DFT results

Formula, Symmetry, Method, Remark, Result
orthorhombic Sc2SeS2, #71, DFT-r2SCAN, -, unit cell volume 228.2 Å³; number of atoms in the cell 10; volume per atom 22.82 Å³
Y2NI2, P-3m1, r²SCAN+rVV10, -, volume of the unit cell (5 atoms) 127.3 Å³; volume per atom 25.46 Å³
trigonal HfZrCrN3, #156, RPBE, -, unit cell volume 66.40 Å³; number of formula units Z 1
tetragonal ordered Hf0.6Zr0.4O2, #139, DFT-r2SCAN, -, unit-cell volume 323.3 Å³; number of atoms in the cell 30; volume per atom 10.78 Å³
rhombohedral In6MoO12, #148, DFT-r2SCAN, -, unit-cell volume (hexagonal axes) 700.5 Å³; number of formula units Z 3
BaRhH3, Pm-3m, DFT-r2SCAN, -, unit cell volume (Z = 1) 59.70 Å³
Y2AlSi2, C2/m, AM05, -, unit cell volume (10 atoms) 197.6 Å³
orthorhombic Ta2NbC3, #63, DFT-r2SCAN, -, cell volume 268.4 Å³; number of atoms in the cell 24
SbAsOS2, Cmc21, HSE06+D3(BJ), -, unit-cell volume (20 atoms) 400.3 Å³
NiO, P42/mmc, DFT-PBEsol, -, volume of the conventional unit cell (Z = 2) 38.40 Å³
ScZr4Se8, R-3m, DFT-r2SCAN, -, conventional cell volume (hexagonal axes) 942.6 Å³; number of formula units Z 3
YNiNbO5, Pbam, r²SCAN+U, -, conventional cell volume (32 atoms) 387.2 Å³; volume per atom 12.10 Å³
tetragonal MnIr2O5, #136, r²SCAN+U, -, unit-cell volume 363.5 Å³; number of formula units Z 4
cubic ordered Sr0.75Ca0.25O, #221, DFT-r2SCAN, -, volume of the unit cell 131.3 Å³; number of atoms in the cell 8; volume per atom 16.41 Å³
orthorhombic Ba2TiMn3As4O2, #69, DFT-PBEsol, not the ground state, volume of the unit cell 865.5 Å³; number of atoms in the cell 48
cubic tin diselenide, #227, PET-OMat-S (machine-learned potential), -, unit cell volume (48 atoms) 1335 Å³
La2NiIr3Ge4, P-4m2, DFT-r2SCAN, -, cell volume V 185.3 Å³; number of formula units Z 1
rhombohedral Ca5Y3Se8, #166, r²SCAN+rVV10, -, "cell volume V (hexagonal axes, 48 atoms) 1185 Å³"
PbSnSSe, P2/m, DFT (LDA), -, unit cell volume 200.5 Å³; number of atoms in the cell 8; volume per atom 25.06 Å³
rhombohedral indium(III) oxide, #160, r²SCAN+SOC, -, "unit cell volume (hexagonal axes, Z = 3) 201.3 Å³"
tetragonal Zn2N, #136, BLYP, -, volume of the unit cell (6 atoms) 82.33 Å³
orthorhombic Ir2Si3, #60, DFT-r2SCAN, -, cell volume (Z = 4) 314.2 Å³
Na2ThAs2, P-3m1, r²SCAN+SOC, -, conventional cell volume 131.7 Å³; number of formula units Z 1
trigonal VIr4Si5, #156, DFT-HSE06, -, unit-cell volume 153.2 Å³; number of atoms in the cell 10; volume per atom 15.32 Å³
monoclinic Ga2AlPAs2, #8, DFT-PBEsol, -, volume of the conventional unit cell (12 atoms) 262.7 Å³
hexagonal Lu2InC, #194, DFT-PBEsol, -, unit cell volume (8 atoms) 162.8 Å³; volume per atom 20.35 Å³
cubic Hf3VC4, #221, PET-OMAD-S (machine-learned potential), -, unit-cell volume (Z = 1) 91.41 Å³; volume per atom 11.43 Å³
cubic Cu4I3Cl, #215, GFN1-xTB (tight binding), -, unit cell volume 219.0 Å³; number of formula units Z 1
Co4InSn2Sb, I4/mmm, DFT (LDA), -, unit cell volume (Z = 2) 257.5 Å³
TiSiO4, P2, DFT-PBE, -, unit cell volume 300.3 Å³; number of formula units Z 3; volume per atom 16.68 Å³
orthorhombic BaSm2O4, #62, r²SCAN+rVV10, -, cell volume (Z = 4) 459.8 Å³
tetragonal Cu29Se4, #99, r²SCAN+rVV10, -, cell volume V 428.0 Å³; number of atoms in the cell 33